First-principles data

r2SCAN+rVV10 predicts that orthorhombic Ba3Au4Sb4 (space group Immm) has a total DOS at the Fermi energy calculated with SOC of 0.30 per eV per atom.
r2SCAN gives tetragonal Sc5IrIn4 (space group P4/mmm) a total DOS at the Fermi energy calculated with SOC of 0.45 per eV per atom.